Hg₅S₃Te₂ (space group Imm2, orthorhombic) | PBEsol (remark: metallic, and in good metals electrons carry most of the heat; the lattice part leaves out scattering by electrons, so may be too high) | lowest optical phonon at the zone centre (negative if imaginary): 16.15 cm⁻¹ | mean lattice thermal conductivity at 300 K: 0.692 W/(m K) | mean lattice thermal conductivity at 300 K with a single isotope of each element: 0.693 W/(m K)
SrCa₃Zn₂ (space group P4/mmm, tetragonal) | PET-OMAD-S (machine-learned potential) | lowest optical phonon at the zone centre (negative if imaginary): 49.70 cm⁻¹
MgYIr₂Ga₂ (space group P-3m1, trigonal), (0001) biaxial strain, ε = +1% | MACE-MPA-0 (machine-learned potential) | lowest optical phonon at the zone centre (negative if imaginary): 49.43 cm⁻¹
Ba₃Mn₂S₆ (space group I4/mmm, tetragonal) | PBEsol | lowest optical phonon at the zone centre (negative if imaginary): 44.09 cm⁻¹
Si3GeC6 (space group Cm), +1.5% biaxial strain in the (100) plane, other dimensions held | PET-MAD-S 1.6 (machine-learned potential) | lowest optical phonon at the zone centre (negative if imaginary): 181.0 cm⁻¹
PbCd2SSe2 (space group P3m1) | PBEsol | lowest optical phonon at the zone centre (negative if imaginary): 51.38 cm⁻¹
Ta2Co (space group I4/mcm), +1% biaxial strain in the (110) plane | EAM (force field) | lowest optical phonon at the zone centre (negative if imaginary): 63.16 cm⁻¹
NbRuCuAl (space group F-43m) | HSE06 | lowest optical phonon at the zone centre (negative if imaginary): 118.8 cm⁻¹